According to r2SCAN meta-GGA, CuInHfS3 in P21/m has an E above hull of 58 meV/atom, a cohesive energy Ec of 4.67 eV/atom, a ρ of 5.74 g/cm^3 and a DFT+SOC formation energy of -1.075 eV/atom.
According to r²SCAN+rVV10, MgInPuCl6 in P-31c has an E above hull of 64 meV/atom, a cohesive energy Ec of 3.81 eV/atom, a ρ of 3.71 g/cm^3 and a DFT+SOC formation energy of -2.010 eV/atom.
According to r²SCAN+rVV10, C15H12N4O2 in P-1 has an E above hull of 215 meV/atom, a cohesive energy Ec of 5.22 eV/atom and a ρ of 1.45 g/cm^3.
At the r²SCAN+U level, BaCeCl5 in C2/c shows an E above hull of 3 meV/atom and a ρ of 3.94 g/cm^3.
According to r²SCAN+U, CrWF6 in R-3 has an E above hull of 0.0 meV/atom and a ρ of 5.62 g/cm^3.
According to r2SCAN meta-GGA, Ba5Sr3Ni2 in Ibam has an E above hull of 73 meV/atom, a cohesive energy Ec of 2.44 eV/atom and a ρ of 3.58 g/cm^3.
At the r²SCAN+U level, NaFe2F6 in P42nm shows an E above hull of 2 meV/atom and a ρ of 3.69 g/cm^3.
According to r²SCAN+rVV10, Na2PmAcTe4 in P2/m (remark: 4f levels left out) has an E above hull of 9 meV/atom, a ρ of 5.60 g/cm^3 and a DFT+SOC formation energy of -1.588 eV/atom.
At the r²SCAN+U+rVV10 level, MnGaIBr4 in P-1 shows an E above hull of 33 meV/atom, a ρ of 4.21 g/cm^3 and a DFT+SOC formation energy of -0.953 eV/atom.
According to r²SCAN+rVV10, Pb7SBr12 in R-3 has an E above hull of 61 meV/atom, a cohesive energy Ec of 3.09 eV/atom, a ρ of 5.66 g/cm^3 and a DFT+SOC formation energy of -0.861 eV/atom.
According to r²SCAN+rVV10, Cs2TlLaBr6 in P21/c has an E above hull of 40 meV/atom, a cohesive energy Ec of 3.63 eV/atom, a ρ of 4.42 g/cm^3 and a DFT+SOC formation energy of -1.908 eV/atom.
At the r²SCAN+rVV10 level, C24H30Cd2N2O10 in P-1 shows an E above hull of 117 meV/atom, a cohesive energy Ec of 4.77 eV/atom and a ρ of 2.02 g/cm^3.
At the r2SCAN meta-GGA level, TlOs(SO4)2 in C2/m shows an E above hull of 39 meV/atom, a cohesive energy Ec of 4.42 eV/atom, a ρ of 5.61 g/cm^3 and a DFT+SOC formation energy of -1.178 eV/atom.
According to r²SCAN+rVV10, Cs10AlO5 in Pnnm has an E above hull of 0.0 meV/atom, a cohesive energy Ec of 3.04 eV/atom and a ρ of 2.99 g/cm^3.
According to r²SCAN+rVV10, C11H10Cl2CuIN2S2 in P-1 has an E above hull of 289 meV/atom, a cohesive energy Ec of 4.60 eV/atom, a ρ of 2.09 g/cm^3 and a DFT+SOC formation energy of -0.047 eV/atom.
According to r2SCAN meta-GGA, Ba2CuGaS4 in P21/m has an E above hull of 7 meV/atom, a cohesive energy Ec of 4.41 eV/atom and a ρ of 4.57 g/cm^3.
At the r²SCAN+U level, YbMn2SbO6 in P21/c shows an E above hull of 40 meV/atom, a ρ of 6.98 g/cm^3 and a DFT+SOC formation energy of -2.308 eV/atom.
According to r²SCAN+rVV10, C3H7N2NaO5 in P212121 has an E above hull of 318 meV/atom, a cohesive energy Ec of 4.25 eV/atom and a ρ of 1.82 g/cm^3.
At the r²SCAN+rVV10 level, Rb6H4Se in Cmcm shows an E above hull of 30 meV/atom, a cohesive energy Ec of 2.07 eV/atom and a ρ of 3.01 g/cm^3.
At the r²SCAN+rVV10 level, C18H10Br2N2O4 in P21/c shows an E above hull of 322 meV/atom, a cohesive energy Ec of 5.31 eV/atom and a ρ of 1.97 g/cm^3.
At the r²SCAN+rVV10 level, NaHgAuSe2 in Pccm shows an E above hull of 44 meV/atom, a cohesive energy Ec of 2.70 eV/atom, a ρ of 7.55 g/cm^3 and a DFT+SOC formation energy of -0.478 eV/atom.
At the r²SCAN+U+rVV10 level, CsTlMoBr6 in P-31c shows an E above hull of 88 meV/atom, a ρ of 4.23 g/cm^3 and a DFT+SOC formation energy of -1.028 eV/atom.
According to r²SCAN+rVV10, BaSe2O5 in C2/c has an E above hull of 50 meV/atom, a cohesive energy Ec of 4.33 eV/atom and a ρ of 4.81 g/cm^3.
According to r²SCAN+U+rVV10, Rb4MnBr6 in R-3c has an E above hull of 0.0 meV/atom and a ρ of 3.78 g/cm^3.